Simulation summary

crystal & space group & theory & lowest optical phonon at the zone centre (negative if imaginary) [cm⁻¹] \\
\hline
hexagonal VNi7 & P-6m2 & GGA-PBEsol & 99.14 \\
rhombohedral CaBi2S4 & R-3m & rev-vdW-DF2 & 32.77 \\